Within derived from HSE06, and from the study of self-trapping (r2SCAN, with the carrier's self-interaction removed), with any spin-orbit correction, KZn8GaAl10S24 (P1) is found to have a computed separation of the self-trapped hole level from the CBM (any SOC correction included in the gap) of 1.94 eV.